With HSE06, we obtain for the (Oᵢ–Oᵢ) defect complex in β-Si₃N₄ (remark: O_i–O_i(-4) may not be converged; O_i–O_i can rearrange into a lower defect; shallow levels aren't counted) a lowest charge at which the defect is stable of -4 e.